{"formula": "AuCu4Mn", "sg": "Pmmm", "xc": "r2SCAN", "Fermi-level DOS including spin-orbit effects [per eV per atom]": 0.33}
{"formula": "NiPt2Zn", "sg": "Cmmm", "xc": "r2SCAN", "Fermi-level DOS including spin-orbit effects [per eV per atom]": 0.58, "cohesive energy including spin-orbit coupling [eV atom⁻¹]": 4.44}
{"formula": "AgPt5Pd12", "sg": "C2/m", "xc": "r2SCAN", "Fermi-level DOS including spin-orbit effects [per eV per atom]": 1.58}
{"formula": "In8PtCa2", "sg": "P4/mmm", "xc": "r2SCAN", "Fermi-level DOS including spin-orbit effects [per eV per atom]": 0.34}
{"formula": "La6ScTe8", "sg": "R-3", "xc": "r²SCAN+rVV10", "Fermi-level DOS including spin-orbit effects [per eV per atom]": 0.40}
{"formula": "Au2ScLa3", "sg": "Ibam", "xc": "r2SCAN", "Fermi-level DOS including spin-orbit effects [per eV per atom]": 0.99}
{"formula": "Sn6CoSc2", "sg": "Cmmm", "xc": "r2SCAN", "Fermi-level DOS including spin-orbit effects [per eV per atom]": 0.43}
{"formula": "La5CTe4", "sg": "I4", "xc": "r²SCAN+rVV10", "Fermi-level DOS including spin-orbit effects [per eV per atom]": 0.63}